compound & space group & functional & hole effective mass m_h* in the (001) plane [m₀] & effective hole mass along the crystallographic c axis [m₀] \\
\hline
Na2RbPO4 & I-42m & r²SCAN & 5.6 & 13 \\